Computed values

DFT (r2SCAN) run on Zr2Pd3Al (#194) finished: heat of formation = -0.72 eV atom⁻¹
rVV10 run on Li2WO4 (R-3) finished: heat of formation = -2.43 eV atom⁻¹; vs experiment: formation enthalpy = -1603.7 kJ/mol (hexagonal, 298 K)